Calculated properties

Au0.254Pd0.746 (space group Fm-3m), random alloy by r2SCAN -> average Pd–Pd nearest-neighbor distance 2.79 Å, mean nearest-neighbour Pd–Au distance 2.81 Å, average Au–Au nearest-neighbor distance 2.84 Å
ScPd5B (space group P4/mmm) by r2SCAN -> average volume of scandium atoms by Bader partitioning 9.7 Å3, average volume of palladium atoms by Bader partitioning 16.5 Å3, average volume of boron atoms by Bader partitioning 7.9 Å3
La3MgIn12 (space group P4/mmm) by r2SCAN -> CIELAB lightness 90, a* (CIELAB colour) -1, b* coordinate in CIELAB colour space 2, colour coordinate C* (CIELAB) 2
InAlPSb (space group P2_1/m), +2% biaxial strain in the (001) plane, other dimensions held by SG4 -> N(E) within ~0.2 eV of E_F 0.344 states/eV per atom
sinoite (disilicon dinitride oxide), O(N)–F(O) pair by r2SCAN -> minimum energy found with respect to the nearest pair for charge +2 and defect–defect distance 3.89 Å -0.04 eV
Ca3Mg2Cu2P4 (space group P-3m1) by r2SCAN -> specific heat at constant volume at 298 K 0.593 kJ/(kg K)
C7H7BrO4 (space group P-1) by DD-PBE0 -> calculated band gap 5.38 eV
Lu5Pd2In4 (space group Pbam) by r2SCAN -> average net Bader charge per Lu atom 1.47 e, average net Bader charge per Pd atom -1.65 e, average net Bader charge per In atom -1.01 e
La2TeF4 (space group R-3m) by HSE06 -> ε_inf 4.42, optical refractive index 2.10, birefringence Δn 0.134, sub-bandgap reflectance 0.126, electronic contribution to the polarizability 16.1 Å³ per formula unit
amorphous hafnium zirconium silicon oxide (Hf0.5Zr0.31Si0.19O2) by r2SCAN+rVV10 (remark: a learned potential made the glass; this method failed its lab check; its conductivities tend to be low) -> κ_AF at 300 K 0.804 W/m-K, thermal diffusivity κ/(ρc) at 300 K 0.331 mm²/s
HfSnSSe3 (space group Pm), sheet, 3 layers by rVV10 -> N(E) within ~0.2 eV of E_F 0.188 states/eV per atom
Ni4InGe3 (space group Im-3m) by r2SCAN -> calculated band gap 0.00 eV
CaRh3Ga2 (space group P6/mmm) by r2SCAN -> small-sphere absorption in water over the 400–700 nm range 23 μm²/μm³, small-sphere absorption in water over the 700–1350 nm range 4.9 μm²/μm³
CrCoRh4Ga2 (space group P4/mmm) by r2SCAN -> λ at the reflectance dip 420 nm, dip reflectance 49 %
Cr3Ge0.5Ir0.5 (space group Pm-3n), random alloy by r2SCAN -> mean nearest-neighbour Cr–Ge distance 2.66 Å, mean nearest-neighbour Cr–Ir distance 2.65 Å
lead diselenide (PbSe2) (space group Pa-3), (110)-oriented surface, terminated by Se over Pb (out of Pb2Se2) and Se, from the bulk band edges by r2SCAN+rVV10 -> CBM depth below vacuum 3.86 eV
BiP5 (space group P2_1/m) by r2SCAN -> average volume of bismuth atoms by Bader partitioning 25.6 Å3, average volume of phosphorus atoms by Bader partitioning 21.5 Å3
NaBeSb (space group P6_3/mmc), at 600 K by r2SCAN -> κ_L ∥ a (within one 100 nm grain) 3.2 W/m-K, intragrain lattice thermal conductivity along b for a grain size of 100 nm 3.2 W/m-K, lattice contribution to the thermal conductivity along c within one grain of size 100 nm 0.52 W/m-K
Cu4Al (space group P2_13) by r2SCAN -> V/N 12.2 Å³ per atom
YAl3Ge3 (space group R-3) by r2SCAN -> ω_max(Γ) without LO-TO splitting 328 cm⁻¹, frequency of the lowest-lying optical mode 82 cm⁻¹, frequency of Y vibrating in phase with its periodic images 132.9 cm⁻¹
CoNiPt2 (space group P-6m2) by PBEsol+DMFT -> largest lasting magnetic moment of any d shell in the paramagnetic regime 1.497 μB, largest instantaneous d-electron local moment 1.870 μB, quasiparticle mass renormalisation 2.949
stannous sulfate (SnSO4) (space group Pnma), (100)-oriented surface, terminated by O (out of SO) over S (out of SO) and 2 O by r2SCAN+rVV10 -> depth of empty surface states below the conduction band minimum 0.29 eV, isotropic part of the surface stress tensor (positive for tension) -0.3 N/m
Ba2Zn2P2O (space group C2/m) by r2SCAN + SOC (remark: The undoped crystal's own electrons and holes change the coefficient by 10 μV/K or more up to 10¹⁸ per cm³ at 900 K, and the second set's often at heavier doping and lower temperature too. Those values hang on the gap, and on giving electrons and holes the same relaxation time. r2SCAN usually makes a gap too narrow. HSE06 gives these bands a gap of 1.61 eV) -> S (undoped, 600 K) -480 μV/K, S (undoped, 900 K) -322 μV/K
Pb2BeCd3Se6 (space group P3m1) by rVV10 (remark: doubtful: it includes the strain energy of another functional's geometry) -> formation energy per atom -0.41 eV per atom
pyrite-type SiN2, +2.4% biaxial strain in the (001) plane, other dimensions held by PBEsol -> wavenumber of the lowest-lying optical phonon at the Brillouin zone centre (negative if imaginary) 381.1 cm⁻¹, orientationally averaged electronic relative permittivity ε_r,∞ 5.750, directionally averaged long-wavelength refractive index 2.398
rocksalt potassium hydride, point defect V(H)^0, 32-atom cell, H-rich by r2SCAN -> E_f 1.12 eV
U2ScNi9 (space group R3m) by r2SCAN -> density 10.81 g/cm^3, E_compound − E_competing phases 43 meV atom⁻¹, cohesive energy 5.00 eV per atom, electronic DOS g(E_F) 0.79 per eV per atom
perovskite RbVF3 by r2SCAN+U -> calculated band gap 3.27 eV
Pt(001) on BaO(001) (rock salt structure) by r2SCAN+rVV10 with HSE06 band edges -> electron injection barrier 1.43 eV
C10H12N2O4Zn (space group P2/c) by r2SCAN+rVV10 -> n(N 2p) per atom summed over filled states 4.1, nitrogen 2p band centre (filled states only, valence band top at zero) -4.73 eV, n(H 1s) per atom summed over filled states 0.6, hydrogen 1s band centre (filled states only, valence band top at zero) -5.22 eV, n(Zn 3d) per atom summed over filled states 9.9, zinc 3d band centre (filled states only, valence band top at zero) -4.06 eV
Ga2Al3 (space group R-3m), (10-11)-oriented surface, 7.5 Å film by r2SCAN -> workfunction 4.28 eV
SrRuCoO6 (space group P-31m) by PBEsol -> formation energy per atom -1.40 eV per atom